We ran PET-MAD-S 1.6 (machine-learned potential) on In2Se in R-3m and found that its unit cell volume (hexagonal axes, 18 atoms) is 502.4 Å³ and its volume per atom is 27.91 Å³. When Ba2YNbO6 in Fm-3m is calculated with DFT (PBE), the unit cell volume is 618.5 Å³, the number of formula units Z is 4 and the volume per atom is 15.46 Å³. When Na2O in P4_2/mnm is calculated with PET-MAD-S 1.6 (machine-learned potential), the unit cell volume (6 atoms) is 97.89 Å³ and the volume per atom is 16.32 Å³. When WCd2MgO6 in R3 is calculated with r2SCAN meta-GGA, the unit cell volume (hexagonal axes, Z = 3) is 347.9 Å³. We ran r²SCAN+rVV10 on quaternary Heusler SnNiCoMn and found that its unit cell volume (16 atoms) is 217.6 Å³. When MoErB4 in Pbam is calculated with r2SCAN meta-GGA, the unit cell volume (Z = 4) is 249.8 Å³. We ran PET-OMAD-S (machine-learned potential) on AgCu2AsS4 in I-42m and found that its unit cell volume (16 atoms) is 303.2 Å³. When Sn4AuCs5 in Cm is calculated with r2SCAN meta-GGA, the unit cell volume is 2158 Å³ and the number of atoms in the cell is 40. We ran r²SCAN+SOC on IrPtAl4 in C2/m and found that its unit cell volume is 171.7 Å³ and its number of atoms in the cell is 12. When SnGaRh6 in Cmmm is calculated with SCAN+rVV10, the unit cell volume (16 atoms) is 226.9 Å³. When SnGe2N4 in P2_1/m is calculated with DFT (PBEsol), the unit cell volume is 192.3 Å³ and the number of atoms in the cell is 14. When YBa3 in Fm-3m is calculated with r2SCAN meta-GGA, the unit cell volume (Z = 4) is 841.1 Å³ and the volume per atom is 52.57 Å³. When Na3VO2(HIO6)·5H2O in P-1 is calculated with r²SCAN+rVV10, the unit cell volume (58 atoms) is 555.1 Å³. We ran r2SCAN meta-GGA on NiFe3 in Fm-3m and found that its unit cell volume is 185.6 Å³ and its number of formula units Z is 4. We ran r²SCAN+D3(BJ) on SnCd2O4 in Fddd and found that its unit cell volume (56 atoms) is 807.2 Å³. When AgBa2BSe4 in C222 is calculated with r²SCAN+rVV10, the unit cell volume is 403.5 Å³ and the number of atoms in the cell is 16.